First-principles data

Calculations on a Mo_In center in melt-quenched amorphous In40O60 (avg. over sites) with HSE (remark: this method missed its lab check; a learned potential made the glass) yield a vertical level above valence band (charge +2 to +3) of 0.83 eV, a vertical level below conduction band (charge +2 to +3) of 1.29 eV, a vertical level above valence band (charge +1 to +2) of 1.57 eV and a vertical level below conduction band (charge +1 to +2) of 0.53 eV.
Calculations on a N_i center in melt-quenched amorphous Si42.86N57.14 (avg. over sites) with HSE (remark: this method missed its lab check in oxides; a learned potential made the glass) yield a vertical level above valence band (charge +1 to 0) of 2.62 eV, a vertical level below conduction band (charge +1 to 0) of 1.68 eV, a vertical level above valence band (charge 0 to -1) of 2.84 eV, a vertical level below conduction band (charge 0 to -1) of 1.37 eV, a vertical level above valence band (charge -2 to -3) of 3.23 eV and a vertical level below conduction band (charge -2 to -3) of 0.92 eV.
Calculations on a C_i center in melt-quenched amorphous Si33.33O66.67 (avg. over sites) with HSE (remark: this method missed its lab check; a learned potential made the glass; HSE06 spreads holes too much in silica) yield a vertical level above valence band (charge +2 to +1) of 4.91 eV, a vertical level below conduction band (charge +2 to +1) of 2.59 eV, a vertical level above valence band (charge +1 to 0) of 4.20 eV, a vertical level below conduction band (charge +1 to 0) of 3.30 eV, a vertical level above valence band (charge 0 to +1) of 1.25 eV and a vertical level below conduction band (charge 0 to +1) of 6.24 eV.
Calculations on an Au_Ta center in melt-quenched amorphous Ta28.57O71.43 (avg. over sites) with HSE (remark: this method missed its lab check; a learned potential made the glass; only 2 of 6 sites gave a value) yield a vertical level above valence band (charge -1 to 0) of 0.39 eV and a vertical level below conduction band (charge -1 to 0) of 4.56 eV.
With HSE, we obtain for a C_O center in melt-quenched amorphous Hf18.18Si18.18N18.18O45.45 (avg. over sites) (remark: this method missed its lab check in oxides; a learned potential made the glass; only 1 of 6 sites gave a value) a vertical level above valence band (charge 0 to -1) of 4.64 eV and a vertical level below conduction band (charge 0 to -1) of -0.37 eV.
Calculations on a Re_Si center in melt-quenched amorphous Si40N40O20 (avg. over sites) with HSE (remark: this method missed its lab check in oxides; a learned potential made the glass) yield a vertical level above valence band (charge -1 to 0) of 1.54 eV and a vertical level below conduction band (charge -1 to 0) of 3.14 eV.
With HSE, we obtain for a Ti_Si center in melt-quenched amorphous Na22.22Si22.22O55.56 (avg. over sites) (remark: this method missed its lab check; a learned potential made the glass; HSE06 spreads holes too much in silica; often inside a band) a vertical level above valence band (charge 0 to -1) of 5.96 eV and a vertical level below conduction band (charge 0 to -1) of -0.74 eV.
With HSE, we obtain for In-site Ce (Ce_In) in amorphous In₀.₁₄₂₉Ga₀.₁₄₂₉Zn₀.₁₄₂₉O₀.₅₇₁₄ (mean value for the sites sampled) (remark: this method missed its lab check; a learned potential made the glass) a vertical level above valence band (charge 0 to +1) of 1.03 eV and a vertical level below conduction band (charge 0 to +1) of 1.64 eV.
Calculations on an Os_Ti center in melt-quenched amorphous Ti33.33O66.67 (avg. over sites) with HSE (remark: this method missed its lab check; a learned potential made the glass) yield a vertical level above valence band (charge 0 to +1) of 1.77 eV, a vertical level below conduction band (charge 0 to +1) of 2.47 eV, a vertical level above valence band (charge 0 to -1) of 3.96 eV, a vertical level below conduction band (charge 0 to -1) of 0.28 eV, a vertical level above valence band (charge -1 to 0) of 2.45 eV and a vertical level below conduction band (charge -1 to 0) of 1.79 eV.
Calculations on a La_Y center in melt-quenched amorphous Y40O60 (avg. over sites) with HSE (remark: this method missed its lab check; a learned potential made the glass; only 1 of 6 sites gave a value) yield a vertical level above valence band (charge 0 to +1) of -0.26 eV, a vertical level below conduction band (charge 0 to +1) of 5.56 eV, a vertical level above valence band (charge -1 to 0) of 3.68 eV and a vertical level below conduction band (charge -1 to 0) of 1.54 eV.
With HSE, we obtain for a Fe_i center in melt-quenched amorphous Al40O60 (avg. over sites) (remark: this method missed its lab check; a learned potential made the glass) a vertical level above valence band (charge +3 to +2) of 2.40 eV, a vertical level below conduction band (charge +3 to +2) of 3.07 eV, a vertical level above valence band (charge +2 to +1) of 5.01 eV, a vertical level below conduction band (charge +2 to +1) of 0.44 eV, a vertical level above valence band (charge +1 to +2) of 2.23 eV and a vertical level below conduction band (charge +1 to +2) of 3.23 eV.
Calculations on a Fe_Hf center in melt-quenched amorphous Hf16.67Si16.67O66.67 (avg. over sites) with HSE (remark: this method missed its lab check; a learned potential made the glass) yield a vertical level above valence band (charge -2 to -1) of 2.15 eV, a vertical level below conduction band (charge -2 to -1) of 3.78 eV, a vertical level above valence band (charge -3 to -2) of 4.47 eV and a vertical level below conduction band (charge -3 to -2) of 1.47 eV.
With HSE, we obtain for a Zr_Hf center in melt-quenched amorphous Hf33.33O66.67 (avg. over sites) (remark: this method missed its lab check; a learned potential made the glass; only 3 of 6 sites gave a value) a vertical level above valence band (charge -1 to 0) of 3.88 eV and a vertical level below conduction band (charge -1 to 0) of 1.80 eV.
Calculations on a Mo_Ga center in melt-quenched amorphous Ga40O60 (avg. over sites) with HSE (remark: this method missed its lab check; a learned potential made the glass) yield a vertical level above valence band (charge 0 to +1) of 2.14 eV, a vertical level below conduction band (charge 0 to +1) of 1.61 eV, a vertical level above valence band (charge -1 to 0) of 2.39 eV and a vertical level below conduction band (charge -1 to 0) of 1.35 eV.
With HSE, we obtain for a Ta_La center in melt-quenched amorphous La20Al20O60 (avg. over sites) (remark: this method missed its lab check; a learned potential made the glass; only 3 of 6 sites gave a value) a vertical level above valence band (charge +2 to +1) of 5.06 eV, a vertical level below conduction band (charge +2 to +1) of 0.21 eV, a vertical level above valence band (charge +1 to 0) of 5.41 eV and a vertical level below conduction band (charge +1 to 0) of -0.14 eV.
With HSE, we obtain for Zr on Al's site in amorphous AlN (mean over sites) (remark: this method missed its lab check in oxides; a learned potential made the glass; only 3 of 6 sites gave a value) a vertical level above valence band (charge -1 to 0) of 1.74 eV and a vertical level below conduction band (charge -1 to 0) of 1.76 eV.